Computed values

r²SCAN gives the 155Gd Mössbauer spectrum of Ba3Gd2IrO9 (P-3m1) a Gd IS (vs. SmPd3 source) of 0.37 mm/s, a Gd quadrupole coupling constant of -0.18 mm/s, a principal EFG component Vzz at the Gd site of -0.41 ×10²¹ V/m² and a ηQ(Gd) of 0.00. r2SCAN+rVV10 gives K2Sc2PaS6 (C2/m) a conduction-band density-of-states effective mass of 1.8 m_0, an effective density of states in the conduction band at 300 K of 6e+19 cm⁻³, a CB1–CB2 separation within the CBM spin channel of 0.09 eV, an absolute energy difference between the majority- and minority-spin conduction band edges of 0.09 eV, a hole effective mass mh* of 27 m_0 and a hole DOS effective mass of 8.8 m_0. r²SCAN predicts that Ca5Cu3 (P4/mmm) has a N(EF) of 0.80 per eV per atom. GGA-PBEsol gives ZrIr2Co (C2/m) a compression modulus of 267 GPa. MEAM (force field) gives B20 PtAl (P213) (+1.2% uniaxial strain along [111]) a lowest optical phonon frequency at Γ (imaginary shown as negative) of 88.12 1/cm. r2SCAN+rVV10 gives P42/mnm SnO2(110) on Fm-3m BaSe(100) a work of separation W_sep of 0.784 J m⁻², a minimum interfacial distance of 2.95 Å and an interface dipole of 1.40 eV. r2SCAN+rVV10 and r2SCAN predicts that SeS2 (C2) has a maximum e33 over all directions of 0.52 C/m2, a longitudinal piezoelectric d constant maximised over direction of 85.7 pC/N, a hydrostatic d coefficient magnitude of 15.5 pC/N, a maximum g33 over all directions of 821 mV m/N, a max. thickness-mode k² of 22.9 % and a maximum thickness-shear-mode (TSM) coupling coefficient k² of 37.3 %. r²SCAN predicts that Ba4AuIn3 (P4/mmm) has a plasma frequency of 2.65 eV, an rms electron group velocity at EF of 3.89 ×10⁵ m/s, a bulk resistivity × electron mean free path of 30.2 ×10⁻¹⁶ Ω m², a minimum unscreened plasma frequency of 2.12 eV, a max. plasma freq. of 2.88 eV and a product of bulk resistivity and mean free path (ρ0λ) along the optimal axis of 25.6 ×10⁻¹⁶ Ω m². r2SCAN+rVV10 with HSE06 band edges gives a film of BaI2 (001) on SrSb2O6 (11-20), coincidence cell 4 a hole barrier from BaI2 into SrSb2O6 of 2.59 eV and an electron barrier from SrSb2O6 into BaI2 of 1.63 eV. r²SCAN predicts that Y2CuAgSn2 (Pm) has a calculated band-gap energy (incl. SOC) of 0.00 eV. r²SCAN predicts that Mn2PtAu6 (C2/m) has a plasma frequency of 4.39 eV, an rms electron group velocity at EF of 6.47 ×10⁵ m/s, a bulk resistivity × electron mean free path of 18.1 ×10⁻¹⁶ Ω m², a minimum unscreened plasma frequency of 4.08 eV, a max. plasma freq. of 4.59 eV and a product of bulk resistivity and mean free path (ρ0λ) along the optimal axis of 16.6 ×10⁻¹⁶ Ω m². r2SCAN+rVV10 gives C10H14CdN4O4 (P-1) (remark: without LO-TO splitting) an ω_max(Γ) of 3269 1/cm.